Calculated properties

Compound & Symmetry & System & Functional & Remark & Result \\
\hline
MnPt (001) [P4/mmm] on a CsPbBr$_3$ (100) [Pm$\bar{3}$m] substrate & - & - & r²SCAN+rVV10 with HSE06 band edges & this method failed a lab check: a barrier's change between two metals on one substrate & hole injection barrier 0.0947 eV \\
SrSc$_2$Ir$_9$ & R$\bar{3}$m & - & r²SCAN & - & optical reflectivity R at 450 nm 62 %; optical reflectivity R at 550 nm 65 %; optical reflectivity R at 633 nm 65 %; optical reflectivity R at 650 nm 66 % \\
RbLi2BrCl2 & Immm, #71 & +1.6% uniaxial strain along [010], other dimensions held & DFT-LDA & - & energy relative to the unstrained structure 0.722 meV/atom; uniaxial stress σ (positive in tension) 0.720 GPa \\
MgZn$_2$O$_3$ & Imm2 & p-type conduction & HSE06+SOC & - & peak τ-scaled power factor σS²/τ at 300 K 18 ×10¹⁰ W/(m K² s); peak τ-scaled power factor σS²/τ at 600 K 48 ×10¹⁰ W/(m K² s); peak τ-scaled power factor σS²/τ at 900 K 72 ×10¹⁰ W/(m K² s) \\